Computed values

| crystal | symmetry | system | method | lowest zone-center optical phonon frequency (negative if imaginary) [cm⁻¹] |
|---|---|---|---|---|
| xenon difluoride (XeF₂) | No. 139 | pressure: 4 GPa | vdW-DF3-opt1 | 170.8 |
| In₅N₃P₂ | No. 166 | - | PET-OMAD-S (machine-learned potential) | 61.39 |
| Tl₂SnTe | No. 122 | - | PBEsol | 14.29 |
| Pt₃Pd | No. 139 | +3% biaxial strain parallel to (001), zero out-of-plane strain | PBEsol | 99.12 |